We ran GGA-PBEsol on triclinic RuSn4P4 [P1, #1] and found that its cell volume (9 atoms) is 195.3 Å³.

We ran PET-OMAD-S (machine-learned potential) on BeLa3PS4 [P-43m] and found that its cell volume (Z = 1) is 223.7 Å³.

When monoclinic In2CaSiO6 [Cc, #9] is calculated with r²SCAN, the cell volume is 522.9 Å³ and the number of atoms in the cell is 40.

We ran DFT-LDA on ordered Hf0.5Zr0.5O2 [I4_1/a, #88] and found that its cell volume (24 atoms) is 257.1 Å³ and its volume per atom is 10.71 Å³.